First-principles data

| compound | symmetry | method | remark | result | measured |
|---|---|---|---|---|---|
| orthorhombic CsK2RhCl6 | #59 | r²SCAN+rVV10 | - | energy above hull 75 meV/atom; cohesive energy 3.36 eV/atom; density 2.65 g/cm³ | - |
| trigonal TlZnCrCl6 | #149 | r²SCAN+U+rVV10 | - | energy above hull 42 meV/atom; density 3.76 g/cm³; formation energy with spin-orbit coupling -1.299 eV/atom | - |
| trigonal Rb2LiRuCl6 | #164 | r²SCAN+rVV10 | - | energy above hull 0.0 meV/atom; cohesive energy 3.52 eV/atom; density 3.34 g/cm³ | - |
| orthorhombic silver tetrafluoroaurate | #70 | r2SCAN | - | energy above hull 41 meV/atom; cohesive energy 2.88 eV/atom; density 7.01 g/cm³; formation energy with spin-orbit coupling -1.266 eV/atom | - |
| TlAg2NiF8 | P2/m | r²SCAN+U | - | energy above hull 43 meV/atom; density 5.91 g/cm³; formation energy with spin-orbit coupling -1.740 eV/atom | - |
| triclinic vanadium tribromide | #2 | r²SCAN+U+rVV10 | - | energy above hull 0.0 meV/atom; density 4.39 g/cm³ | VBr3 (BiI3 type, R-3): density 4.2 g/cm³ (298 K, pycnometer) |
| orthorhombic iridium(IV) fluoride | #19 | r2SCAN | - | energy above hull 19 meV/atom; cohesive energy 3.69 eV/atom; density 7.10 g/cm³; formation energy with spin-orbit coupling -1.596 eV/atom; cohesive energy with spin-orbit coupling 3.58 eV/atom | - |
| monoclinic Ca2HfZrO6 | #14 | r2SCAN | - | energy above hull 0.0 meV/atom; cohesive energy 6.95 eV/atom; density 5.79 g/cm³; formation energy with spin-orbit coupling -3.623 eV/atom | - |
| Rb3InNp2S6 | C2/m | r²SCAN+rVV10 | - | energy above hull 50 meV/atom; cohesive energy 4.41 eV/atom; density 5.19 g/cm³; formation energy with spin-orbit coupling -1.567 eV/atom | - |
| monoclinic InVTe3 | #11 | r²SCAN+rVV10 | - | energy above hull 55 meV/atom; cohesive energy 3.47 eV/atom; density 6.25 g/cm³; formation energy with spin-orbit coupling -0.447 eV/atom | - |
| monoclinic BaCuPdF6 | #5 | r2SCAN | - | energy above hull 55 meV/atom; cohesive energy 4.14 eV/atom; density 4.72 g/cm³ | - |
| LaMgCuP2 | P3m1 | r2SCAN | - | energy above hull 0.0 meV/atom; cohesive energy 4.32 eV/atom; density 4.65 g/cm³ | - |
| TlInGa2I4 | P2/m | r²SCAN+rVV10 | - | energy above hull 111 meV/atom; cohesive energy 2.53 eV/atom; density 5.32 g/cm³; formation energy with spin-orbit coupling -0.392 eV/atom | - |
| trigonal CsSrDyCl6 | #149 | r²SCAN+rVV10 | 4f levels left out | energy above hull 64 meV/atom; density 3.01 g/cm³ | - |
| rhombohedral K4La3PuS8 | #166 | r²SCAN+rVV10 | - | energy above hull 2 meV/atom; cohesive energy 4.94 eV/atom; density 3.95 g/cm³; formation energy with spin-orbit coupling -2.140 eV/atom | - |
| monoclinic Hg3PuS2Cl6 | #12 | r²SCAN+rVV10 | - | energy above hull 70 meV/atom; cohesive energy 2.83 eV/atom; density 5.74 g/cm³; formation energy with spin-orbit coupling -1.178 eV/atom | - |